* BeLi2SiTe4 in I-4: PET-OMat-S (machine-learned potential) volume of the unit cell 446.3 Å³, number of atoms in the cell 16, volume per atom 27.89 Å³